DFT results

Calculations on PrRbSe4 (C2) with r²SCAN+rVV10 (remark: 4f moments left out) yield a net magnetic moment of 0.00 μB per atom.
Calculations on CrMn2Pd (Fm-3m) with r2SCAN yield a net magnetic moment of 1.21 μB per atom.
Calculations on La6MnN2Zn (I4/mmm) with HSE03 yield a net magnetic moment of 0.24 μB per atom.
With PBEsol, we obtain for FeNi6Pt5 (Immm) a net magnetic moment of 0.70 μB per atom.
With r²SCAN+rVV10, we obtain for NaLi2PuBr8 (P-1) a net magnetic moment of 0.00 μB per atom.
Calculations on Ru6Cu2IrCo6 (Cm) (-1.6% uniaxial strain along [001]) with HSE06 (remark: not the ground state) yield a net magnetic moment of 1.43 μB per atom.
Calculations on HfKMnS3 (Cmcm) with r2SCAN yield a net magnetic moment of 0.67 μB per atom.
With r²SCAN+rVV10, we obtain for Ag2MnTe6V2 (C2/m) a net magnetic moment of 0.67 μB per atom.